Calculated properties

[r2SCAN+rVV10] tetragonal Cu2Sr3O4I2 (I4/mmm, No. 139): atomic volume = 19.2 Å³/atom
[r2SCAN + SOC] tetragonal BaTe3 (P-421m, No. 113), holes (remark: The undoped crystal's own electrons and holes change the coefficient by 10 μV/K or more up to 10¹⁹ per cm³ at 900 K, and the second set's often at heavier doping and lower temperature too. Those values hang on the gap, and on giving electrons and holes the same relaxation time. r2SCAN usually makes a gap too narrow. HSE06 gives these bands a gap of 1.38 eV): Seebeck coefficient S at T = 900 K and doping concentration 1e+18 cm⁻³ = 224 uV/K, Seebeck coefficient S at T = 900 K and doping concentration 1e+19 cm⁻³ = 581 uV/K, Seebeck coefficient S at T = 900 K and doping concentration 1e+20 cm⁻³ = 398 uV/K, Seebeck coefficient S at T = 900 K and doping concentration 1e+21 cm⁻³ = 201 uV/K
[r2SCAN] orthorhombic RbKGeAs2 (Ima2, No. 46): electron effective mass m* = 1.08 mₑ
[r2SCAN] trigonal ordered Mg0.25Hg0.5Zn0.25S (P3m1, No. 156) (remark: doubtful): phonon thermal conductivity along the c-axis at 300 K = 0.508 W/(m·K)
[r2SCAN+SOC] tetragonal Au2Ti (I4/mmm, No. 139): total magnetic moment per atom = 0.16 Bohr magnetons per atom
[r2SCAN] PrNi2Ge2 (I4/mmm): Vzz at the Ni nucleus = 0.52 ×10²¹ V/m², η of the EFG at Ni = 0.00, Ni quadrupolar coupling constant CQ (absolute value) = 2.03 MHz, highest Ni NQR frequency = 1.01 MHz, Vzz at the Ge nucleus = 9.28 ×10²¹ V/m², η of the EFG at Ge = 0.00
[r2SCAN+rVV10] Rb2LiBaBr5 (Cmc21): electron effective mass m* = 0.95 mₑ
[r2SCAN+rVV10] C2/c CaGa4O7(20-1) on R-3c Ga2O3(10-11): work of separation W_sep = 1.83 J/m^2, minimum distance across the interface d_min = 1.80 Å, interfacial dipole = -0.87 eV
[PBEsol] monoclinic Cr2Lu2C3 (C2/m, No. 12), +0.8% biaxial strain in the (100) plane: computed energy gap = 0.00 eV
[r2SCAN] tetragonal Nb7SrO9 (P4/mmm, No. 123): unscreened plasma energy of the conduction electrons = 3.00 eV, smallest principal value of unscreened ħω_p = 1.66 eV, lowest plasmon energy = 13.09 eV, solar absorptivity of the opaque material = 52 %, fraction of daylight transmitted by a 10-nm-thick film = 33 %, spectral width of the indefinite-permittivity range = 0.00 eV
[r2SCAN] rhombohedral CuNi3Mg2(0001) surface (R-3m, No. 166), no spin: E_vac − EF = 3.52 eV
[r2SCAN+rVV10] rhombohedral C3H9In (R-3, No. 148): electron effective mass mn* (density of states) = 0.73 mₑ, effective DOS Nc (T = 300 K) = 1.6e+19 cm⁻³, ΔE to next CB = 0.65 eV, effective mass (holes) = 8.3 mₑ, valence-band density-of-states effective mass = 13 mₑ, effective density of states at the valence band edge at 300 K = 1.2e+21 cm⁻³
[PBEsol] orthorhombic Pt3NiFe2 (Cmmm, No. 65): majority-spin plasma energy = 5.3 eV, majority-spin DOS at EF = 0.21 per eV per atom, e–ph coupling parameter λ_maj of majority-spin electrons = 0.15, λtr (majority spin) = 0.13, spin-resolved plasma frequency (minority channel) = 2.4 eV, minority-spin electronic density of states N_↓(EF) = 0.62 per eV per atom
[r2SCAN] LaPdSi3 (I4mm): imaginary part of the interband dielectric function at 3 eV = 19, imaginary part of the interband dielectric function at 5 eV = 7.9
[r2SCAN+rVV10] monoclinic NpU2Rb3Se6 (C2/m, No. 12): magnitude of the spin contribution to the uranium magnetic moment in the presence of SOC = 2.52 Bohr magnetons, magnitude of the spin contribution to the neptunium magnetic moment in the presence of SOC = 3.63 Bohr magnetons
[r2SCAN] Ga5N2P2As (Imm2) (remark: doubtful): orientationally averaged effective hole mass (harmonic average) = 0.235 mₑ
[r2SCAN+rVV10] rhombohedral BiNa2KBr6 (R3, No. 146): effective mass of conduction electrons within the a–b plane = 1.9 mₑ, c-axis electron effective mass = 6.3 mₑ
[r2SCAN] MgCu2GeTe4 (I-42m), +4.5% biaxial strain in the (001) plane (remark: without LO-TO splitting): ω_max(Γ) = 233 cm⁻¹
[r2SCAN+rVV10 and r2SCAN] Cu6TaNbTe8 (P-4m2): effective e33 along the optimum direction = 0.11 C/m2, maximum longitudinal piezoelectric coefficient d33* = 2.2 pC/N, max. piezo charge constant d (shear mode) = 3.8 pC/N, hydrostatic charge coefficient dh (absolute value) = 0.0 pC/N, piezoelectric voltage constant g33 maximized over crystal orientation = 25.8 mV m/N, (k_t²)_max = 0.2 %
[LDA (VWN)] trigonal Ni2AlMo3 (P3m1, No. 156): average DOS within approximately ±0.2 eV of the Fermi level = 0.978 states/eV per atom
[r2SCAN+rVV10 with HSE06 band edges] cubic ScNiBi(110)/monoclinic As2Se3(010) heterojunction: valence band lineup (film measured from the substrate) = 1.26 eV, conduction band lineup (film measured from the substrate) = -0.50 eV
[r2SCAN] Magnéli phase Ti4O7: computed energy gap = 0.00 eV; vs measured: Ti4O7 (phase not stated): optical gap 0.25 eV (low-temperature phase, approximate, optical absorption onset)
[r2SCAN] orthorhombic In5PdCa6 (Immm, No. 71): unscreened plasma frequency = 5.02 eV, √⟨v_F²⟩ = 7.22 ×10⁵ m/s, electrical resistivity times electron MFP = 14.9 ×10⁻¹⁶ Ω m², lowest plasma frequency ωp = 4.88 eV, maximum Drude plasma frequency = 5.11 eV, best-axis ρλ = 14.2 ×10⁻¹⁶ Ω m²
[r2SCAN+rVV10 with HSE06 band edges] rhombohedral LaCuO2(01-12) covered by cubic TiN(100) (remark: this method failed a lab check: a barrier's change between two metals on one substrate): Ec − EF at the interface = 0.713 eV, EF − Ev at the interface = 3.10 eV
[PBEsol] In5Se (Cm): a = 11.96 Å, cell length b = 3.851 Å, unit cell dimension c = 7.992 Å, density = 6.875 g/cm^3, mean NN distance = 2.933 Å, lattice parameter β (conventional cell) = 121.0 degrees
[r2SCAN] MgCd4S5 (I-4) (remark: without LO-TO splitting): ω_max(Γ) = 338 cm⁻¹
[r2SCAN] trigonal Ga2InPd2La (P-3m1, No. 164): unscreened plasma frequency = 5.07 eV, √⟨v_F²⟩ = 5.74 ×10⁵ m/s, electrical resistivity times electron MFP = 12.0 ×10⁻¹⁶ Ω m², lowest plasma frequency ωp = 3.74 eV, maximum Drude plasma frequency = 5.62 eV, best-axis ρλ = 10.2 ×10⁻¹⁶ Ω m²
[AK13] monoclinic Sn3O4 (P21/c, No. 14), +1.5% uniaxial strain along [001], other dimensions held: orientationally averaged effective hole mass (harmonic average) = 2.766 mₑ
[r2SCAN] tetragonal GaZn2CuTe4 (I-42m, No. 121), neutral vacancy on the Cu sublattice: change in net spin moment caused by a single vacancy = 0.00 Bohr magnetons
[r2SCAN] cubic AlPtNiZr (F-43m, No. 216): real part of the dielectric function at 633 nm = 9.7, ε2 at 633 nm = 14
[r2SCAN] orthorhombic Ga3RuV12 (Pmmm, No. 47): Vzz at the Ru nucleus = -1.78 ×10²¹ V/m², η of the EFG at Ru = 0.25, Ru quadrupolar coupling constant CQ (absolute value) = 19.8 MHz, highest Ru NQR frequency = 5.86 MHz
[HSE06] moganite (SiO2) (C2/c, No. 15): computed energy gap = 7.79 eV; vs measured: SiO2 (phase not stated): band gap 9.0 eV (indirect)